Computed values

Crystal & Space group & Case & Functional & Remark & Result \\
\hline
CASN & P21 & holes in the valence band & r²SCAN with spin–orbit coupling & - & Seebeck coefficient at 300 K (doping 1e+18 per cm³) 642 μV/K; Seebeck coefficient at 300 K (doping 1e+19 per cm³) 444 μV/K; Seebeck coefficient at 300 K (doping 1e+20 per cm³) 250 μV/K; Seebeck coefficient at 300 K (doping 1e+21 per cm³) 85 μV/K \\
FeTi2O2(PO4)2 & P21/c & at T = 600 K & r²SCAN+U & - & lattice thermal conductivity 2.3 W/(m K); isotopically pure lattice thermal conductivity 2.3 W/(m K); lattice thermal conductivity in 100 nm grains 2.2 W/(m K); lattice thermal diffusivity 0.75 mm²/s; isochoric heat capacity 3.10 MJ/(m³ K); heat capacity weighted anharmonic linewidth percent of frequency 4.7 \\
sodium palladium platinum hydride (Na4PdPtH4) & P4/mmm & - & r²SCAN & - & states at the Fermi level 0.058 per eV per atom \\
Zr2Ag3 intermetallic & P4/nmm & (1 0 0) surface, 5.2 Å thick & r²SCAN & - & surface energy 1.65 J/m² \\
LaCoZn2 intermetallic & Cmcm & (1 0 0) surface, terminated by LaCoZn2 over LaCoZn2 & r²SCAN & - & outer atoms move out from slab middle (La) 0.03 Å; outer atoms move out from slab middle (Co) -0.27 Å; outer atoms move out from slab middle (Zn) -0.10 Å \\
rhodochrosite (manganese carbonate) & R-3c & (10-14) surface, terminated by O over MnCO & r²SCAN+U & - & moment within spheres of topmost atoms (Mn) 4.20 μB \\
non-crystalline Ni69La25P6 & - & - & r²SCAN & a learned potential made the glass & Kubo-Greenwood resistivity at 300 K 237 μΩ cm \\
Pd4Pt5Zn intermetallic & P4/mmm & - & r²SCAN & - & electrons per atom (filled shells, Pd 4d) 9.2; band centre from the Fermi level (filled shells, Pd 4d) -2.72 eV; electrons per atom (filled shells, Pt 5d) 9.0; band centre from the Fermi level (filled shells, Pt 5d) -3.09 eV; electrons per atom (filled shells, Zn 3d) 10; band centre from the Fermi level (filled shells, Zn 3d) -7.20 eV \\
yttrium hafnium nitride (YHf2N3) & Immm & Hf_Y[0], supercell size: 30 atoms, reference: pure elements & GGA-PBEsol & - & formation energy 0.13 eV \\
sodium silver arsenide (Na2AgAs) & Cmcm & holes in the valence band & HSE06 with spin–orbit coupling & - & highest power factor over relaxation time (300 K) 14 ×10¹⁰ W/(m K² s); highest power factor over relaxation time (600 K) 37 ×10¹⁰ W/(m K² s); highest power factor over relaxation time (900 K) 68 ×10¹⁰ W/(m K² s) \\
Ba3AsP & Cmmm & - & r²SCAN+rVV10 & - & electrons per atom (filled shells, P 3p) 5.0; band centre from the valence band top (filled shells, P 3p) -1.30 eV \\
Mn5Al intermetallic & Cmmm & - & r²SCAN & - & field gradient Vzz (Al) -0.27 ×10²¹ V/m²; field gradient's asymmetry (Al) 0.05; quadrupole coupling size (Al) 0.951 MHz; highest NQR line (Al) 0.285 MHz \\